First-principles data

PET-OMat-S (machine-learned potential) predicts that chalcopyrite AlAgSe2 (I-42d) has a unit cell volume (16 atoms) of 404.4 Å³.

PBEsol predicts that L12 Cu3Al (Pm-3m) has a unit cell volume (Z = 1) of 48.08 Å³ and a volume per atom of 12.02 Å³.

LDA gives rhombohedral Ga2In3P2Sb3 (R3m) a unit cell volume (hexagonal axes) of 835.7 Å³ and a number of formula units Z of 3.

PET-MAD-S 1.6 (machine-learned potential) gives tetragonal MoWNbTa (P4/nmm) a unit cell volume of 134.9 Å³ and a number of formula units Z of 2.

r2SCAN+rVV10 gives tetragonal BeCu2SiTe4 (I-4) a unit cell volume of 395.0 Å³, a number of formula units Z of 2 and a volume per atom of 24.69 Å³.

AM05 predicts that tetragonal SnPt2Sc (P4/mmm) has a unit cell volume of 69.60 Å³ and a number of formula units Z of 1.

r2SCAN gives hexagonal Ni2Ca9Sr7 (P-6m2) a unit cell volume of 785.0 Å³ and a number of formula units Z of 1.

PBEsol gives trigonal AlLiSe2 (P-3m1) a unit cell volume (Z = 1) of 73.45 Å³.

r2SCAN+rVV10 predicts that monoclinic Sn3CrGe8Te12 (Cm) has a unit cell volume (48 atoms) of 1356 Å³.

HSE06 gives tetragonal In4NiPd (P4/mmm) a unit cell volume of 123.9 Å³, a number of atoms in the cell of 6 and a volume per atom of 20.66 Å³.

r2SCAN predicts that InB2N3 (Cmc21) has a unit cell volume (Z = 4) of 199.9 Å³.

PET-OMat-S+D3(BJ) (machine-learned potential) gives AgCuF4 (P21/c) a unit cell volume (12 atoms) of 156.4 Å³.

r2SCAN gives NaSrCu2F7 (C2/c) a unit cell volume of 576.0 Å³, a number of atoms in the cell of 44 and a volume per atom of 13.09 Å³.

AM05 predicts that orthorhombic Al2BaO4 (Ama2) has a unit cell volume of 419.3 Å³, a number of atoms in the cell of 28 and a volume per atom of 14.97 Å³.

HISS gives monoclinic MoMgO4 (C2/c) a unit cell volume of 270.4 Å³, a number of formula units Z of 4 and a volume per atom of 11.27 Å³.

r2SCAN predicts that Nb4Mo2C3As3 (C2/c) has a unit cell volume of 672.5 Å³ and a number of atoms in the cell of 48.

HSE12s predicts that hexagonal Tl3ScC3 (P63/mmc) has a unit cell volume of 231.6 Å³ and a number of atoms in the cell of 14.

MACE-MPA-0 (machine-learned potential) gives tetragonal ZnAg2O4 (I41/amd) a unit cell volume (28 atoms) of 386.6 Å³ and a volume per atom of 13.81 Å³.

PET-OMAD-S (machine-learned potential) predicts that rhombohedral Sn3Ge7 (R3m) has a unit cell volume (hexagonal axes) of 788.2 Å³, a number of formula units Z of 3 and a volume per atom of 26.27 Å³.

PBE predicts that rhombohedral AlGa7N2As6 (R3m) has a unit cell volume (hexagonal axes, 48 atoms) of 980.9 Å³.

MACE-MPA-0 (machine-learned potential) predicts that rhombohedral Li2NaO3 (R32) has a unit cell volume (hexagonal axes) of 391.9 Å³ and a number of atoms in the cell of 36.

PBEsol predicts that monoclinic Zr3Ge3N8 (C2) has a unit cell volume of 352.6 Å³ and a number of formula units Z of 2.

PET-OMat-S (machine-learned potential) gives cubic V4Co3SrO12 (Im-3) a unit cell volume of 416.7 Å³ and a number of formula units Z of 2.

MACE-MPA-0 (machine-learned potential) gives triclinic KCl3 (P-1) a unit cell volume of 289.2 Å³ and a number of formula units Z of 2.

PBE+D3(BJ) predicts that rhombohedral GaInS2 (R3m) has a unit cell volume (hexagonal axes, 12 atoms) of 283.6 Å³.

PET-OMat-S (machine-learned potential) gives Bi5Se8 (F-43m) a unit cell volume of 1812 Å³, a number of formula units Z of 4 and a volume per atom of 34.85 Å³.

PBEsol gives orthorhombic Co4Zr3Ge4 (Immm) a unit cell volume of 319.3 Å³ and a number of formula units Z of 2.

r2SCAN gives orthorhombic TiZr5HfSc (Amm2) a unit cell volume (16 atoms) of 362.0 Å³.

r2SCAN gives orthorhombic CuMg2Ca2 (Ibam) a unit cell volume (20 atoms) of 533.4 Å³.

PBEsol gives monoclinic Ga4N3F3 (Cm) a unit cell volume of 221.4 Å³ and a number of atoms in the cell of 20.

r2SCAN gives tetragonal ZnPtIrZr (I-4m2) a unit cell volume (Z = 2) of 127.2 Å³.

r2SCAN gives WNi3 (I4/mmm) a unit cell volume (Z = 2) of 92.72 Å³ and a volume per atom of 11.59 Å³.